[r²SCAN] SrAuGe (space group I41md): calculated bandgap energy = 0.00 eV
[HSE06] monoclinic LiSr₂ScB₄O₁₀ (space group #14): calculated bandgap energy = 6.76 eV
[G0W0 with spin-orbit coupling] monoclinic RbNbO(P₂O₇) (space group #14): calculated bandgap energy = 6.52 eV
[HSE06] triclinic Cu₄P₃S₄ (space group #2): calculated bandgap energy = 2.00 eV
[LDA (VWN)] tetragonal Y₂AsN (space group #123): calculated bandgap energy = 0.00 eV
[r²SCAN] Zr2Ta3NbN2 (space group P4mm), +0.8% biaxial strain in the (001) plane: calculated bandgap energy = 0.00 eV
[HSE06] orthorhombic Cd₄O₃F (space group #31): calculated bandgap energy = 0.00 eV
[LDA] rhombohedral LiOsBr₆ (space group #166), at 1 GPa: calculated bandgap energy = 0.00 eV